Calculated properties

zincochromite (zinc chromite) | rVV10 | spin moment of Cr: 2.32 μB
amorphous Ge48Sb7Se30Te15 | r2SCAN+rVV10 (remark: a learned potential made the glass) | density: 5.170 g/cm³ | Young's modulus: 33.173 GPa | mean coordination: 3.057 | mean bond length: 2.573 Å | formation energy: -0.028 eV/atom
Pb4As2S6ICl [Pmn21] | r2SCAN+rVV10 | volume: 26.0 Å³ per atom
Zn2Ag6Cu3Si2 [I-43m] | r²SCAN | bulk modulus: 101 GPa
C9H12ClN3O4 [P-1] | r2SCAN with spin–orbit coupling | valence spin splitting: 0.00 meV | valence spin splitting coefficient α: 0.00 eV Å | conduction spin splitting: 0.00 meV | conduction spin splitting coefficient α: 0.00 eV Å
Al2Pt2Sr [P4/nmm] | r²SCAN | states at Fermi level with spin-orbit coupling: 0.46 per eV per atom
Hf8Co2MgAg [I4/mmm] | optPBE-vdW | formation energy: -0.17 eV per atom
V3Y2O9 [P21] | r2SCAN+U | formation energy: -3.00 eV per atom
Sn2Ni9Sb [I4/mmm], neutral V_{Ni} center (site 2 of 4), 48-atom cell | r²SCAN | density of states within about 0.4 eV of the Fermi level: 0.854 states/eV per atom
Al2B3N5 [I-4m2], at 10 GPa | HSE06 | theoretical band gap: 3.72 eV
amorphous Ge18P7Te75 | r2SCAN+rVV10 (remark: a learned potential made the glass) | harmonic heat capacity (500 K): 0.222 J/(g K) | harmonic heat capacity (600 K): 0.223 J/(g K)
Ag2SnSe3 [Imm2], 119Sn Mössbauer spectrum | r2SCAN+rVV10 | isomer shift against CaSnO3 or SnO2 (Sn): 1.82 mm/s | quadrupole splitting (Sn): 1.06 mm/s | field gradient Vzz (Sn): -12.5 ×10²¹ V/m² | field gradient's asymmetry (Sn): 0.42